Calculated properties

When Ac2NI3 [P-1, no. 2] is calculated with vdW-DF-cx, the unit cell volume is 817.7 Å³ and the number of atoms in the cell is 24.
When Ag7BiCr8Zr8S32 [Fmm2] is calculated with DFT (r2SCAN), the unit cell volume is 4684 Å³, the number of atoms in the cell is 224 and the volume per atom is 20.91 Å³.
When NaBaAgZn intermetallic [R3m, no. 160] is calculated with DFT (r2SCAN), the unit cell volume (hexagonal axes) is 364.7 Å³, the number of formula units Z is 3 and the volume per atom is 30.39 Å³.
When NbSe7F48 [R-3, no. 148] is calculated with DFT (r2SCAN), the unit cell volume (hexagonal axes, Z = 3) is 2419 Å³ and the volume per atom is 14.40 Å³.